{"formula": "GaPSe4", "sg": "C2/c", "xc": "r2SCAN+rVV10", "electric field gradient Vzz at Ga [×10²¹ V/m²]": -1.89, "ηQ(Ga)": 0.88, "Ga NQCC (absolute value) [MHz]": 7.80, "highest-frequency Ga NQR line [MHz]": 4.37, "electric field gradient Vzz at P [×10²¹ V/m²]": -0.115, "ηQ(P)": 0.04}